Computed values

DFT-r2SCAN gives MgZrO3 (P21/c, #14) a volume of the conventional unit cell of 233.0 Å³ and a number of atoms in the cell of 20.
DFT-PBEsol predicts that CaCo2B2N (I4/mmm) has a unit-cell volume (Z = 2) of 121.5 Å³.